At the r2SCAN+rVV10 shifted to the HSE06 gap level, 3R-zirconium dichloride shows a static index of refraction (electronic only) of 2.86, an optical dielectric constant of 8.21, an optical constant n at 589 nm of 4.30, a long-wavelength birefringence of 0.999, a birefringence Δn at 589 nm of 2.667 and a photon energy hν at the 1 per micron onset of direct absorption of 2.04 eV.

According to r2SCAN shifted to the HSE06 gap, YEr2TbN4 (space group P2/m) has a static index of refraction (electronic only) of 3.02, an optical dielectric constant of 9.10, an optical constant n at 589 nm of 2.96, a long-wavelength birefringence of 0.005, a birefringence Δn at 589 nm of 0.002 and a photon energy hν at the 1 per micron onset of direct absorption of 1.29 eV.

At the r2SCAN shifted to the HSE06 gap level, ordered In0.25Al0.75N (space group Cm) shows a static index of refraction (electronic only) of 2.12, an optical dielectric constant of 4.51, an optical constant n at 589 nm of 2.18, a long-wavelength birefringence of 0.068, a birefringence Δn at 589 nm of 0.078 and an Abbe value of 27.

At the r2SCAN+rVV10 shifted to the HSE06 gap level, C12H12CoN2O6V2 (space group P-1) shows a static index of refraction (electronic only) of 1.86, an optical dielectric constant of 3.46, an optical constant n at 589 nm of 1.92, a long-wavelength birefringence of 0.121, a birefringence Δn at 589 nm of 0.126 and an Abbe value of 17.

According to r2SCAN+U shifted to the HSE06 gap, PaCo3Na4O8 (space group C2/m) has a static index of refraction (electronic only) of 2.00, an optical dielectric constant of 4.01, an optical constant n at 589 nm of 2.15, a long-wavelength birefringence of 0.302, a birefringence Δn at 589 nm of 0.548 and a photon energy hν at the 1 per micron onset of direct absorption of 2.31 eV.

At the r2SCAN+U shifted to the HSE06 gap level, CoCaF5 (space group P2_1/c) shows a static index of refraction (electronic only) of 1.52, an optical dielectric constant of 2.30, an optical constant n at 589 nm of 1.54, a long-wavelength birefringence of 0.049, a birefringence Δn at 589 nm of 0.056 and an Abbe value of 31.

At the r2SCAN+rVV10 shifted to the HSE06 gap level, Au2GaAlSe4 (space group I-4) shows a static index of refraction (electronic only) of 3.03, an optical dielectric constant of 9.18, an optical constant n at 589 nm of 3.21, a long-wavelength birefringence of 0.005, a birefringence Δn at 589 nm of 0.172 and a photon energy hν at the 1 per micron onset of direct absorption of 0.77 eV.

At the r2SCAN+U shifted to the HSE06 gap level, CsU2(PO4)3 (space group P21/c) shows a static index of refraction (electronic only) of 1.66, an optical dielectric constant of 2.76, an optical constant n at 589 nm of 1.68, a long-wavelength birefringence of 0.004, a birefringence Δn at 589 nm of 0.005 and an Abbe value of 44.

According to r2SCAN shifted to the HSE06 gap, BiFrO3 (space group R-3) has a static index of refraction (electronic only) of 1.98, an optical dielectric constant of 3.92, an optical constant n at 589 nm of 2.11, a long-wavelength birefringence of 0.051, a birefringence Δn at 589 nm of 0.084 and a photon energy hν at the 1 per micron onset of direct absorption of 2.63 eV.

According to r2SCAN+rVV10 shifted to the HSE06 gap, AgK3Rb2Br6 (space group C2/m) has a static index of refraction (electronic only) of 1.67, an optical dielectric constant of 2.80, an optical constant n at 589 nm of 1.70, a long-wavelength birefringence of 0.014, a birefringence Δn at 589 nm of 0.016 and an Abbe value of 35.

At the r2SCAN shifted to the HSE06 gap level, SnUIn2O8 (space group Cmmm) shows a static index of refraction (electronic only) of 2.05, an optical dielectric constant of 4.18, an optical constant n at 589 nm of 2.10, a long-wavelength birefringence of 0.162, a birefringence Δn at 589 nm of 0.175 and an Abbe value of 26.

At the r2SCAN+U shifted to the HSE06 gap level, RbCrMo2O8 (space group P-3m1) shows a static index of refraction (electronic only) of 1.90, an optical dielectric constant of 3.59, an optical constant n at 589 nm of 1.94, a long-wavelength birefringence of 0.001, a birefringence Δn at 589 nm of 0.009 and an Abbe value of 25.